Q: What does r2SCAN give for the Mn-Al compound MnAl in C2/m, monoclinic (elements: metals)?
A: The energy of the cheapest swap of two unlike atoms is 0.43 eV.

Task: estimate the r2SCAN result for Zr6Ni7Sn6 in P3m1 (remark: another defect is cheaper).
Answer: energy of the cheapest swap of two unlike atoms 1.52 eV

Task: estimate the r2SCAN result for MnFe6Ga6 in Immm (remark: another defect is cheaper).
Answer: energy of the cheapest swap of two unlike atoms 0.89 eV

Q: What does r2SCAN give for the yttrium iron iridium boride Y₂FeIr₅B₂ in P4/mbm, tetragonal (elements: metals) (remark: another defect is cheaper)?
A: The energy of the cheapest swap of two unlike atoms is 1.89 eV.

Q: What does r2SCAN give for Zr3Al in P63/mmc (elements: metals)?
A: The energy of the cheapest swap of two unlike atoms is 1.30 eV.

Task: estimate the HSE06 result for the lanthanum tungsten nitride LaWN₃ in Pca2₁, orthorhombic (elements: metals).
Answer: energy of the cheapest swap of two unlike atoms 6.39 eV

Q: What does HSE06 give for Cu2InBS4 in I-4 (elements: metals)?
A: The energy of the cheapest swap of two unlike atoms is 1.02 eV.

Task: estimate the r2SCAN result for the barium silicide BaSi in Pnma, orthorhombic (remark: another defect is cheaper).
Answer: energy of the cheapest swap of two unlike atoms 4.56 eV

Task: estimate the r2SCAN result for the ruthenium silicide Ru₂Si₃ in Pbcn, orthorhombic (elements: metals) (remark: another defect is cheaper).
Answer: energy of the cheapest swap of two unlike atoms 3.98 eV

Q: What does r2SCAN give for the Sc-Rh compound ScRh₇ in Fm3̄m, cubic?
A: The energy of the cheapest swap of two unlike atoms is 1.65 eV.

Q: What does r2SCAN give for the Fe-Ni-Al compound FeNi₅Al₂ in Pbam, orthorhombic?
A: The energy of the cheapest swap of two unlike atoms is 0.15 eV.

Q: What does r2SCAN give for the Ni-Mn-Ga compound Ni₂MnGa in I4/mmm, tetragonal?
A: The energy of the cheapest swap of two unlike atoms is 0.71 eV.

Q: What does r²SCAN+rVV10 give for the holmium bismuth sulfide HoBiS₃ in R3c, rhombohedral?
A: The energy of the cheapest swap of two unlike atoms is 0.11 eV.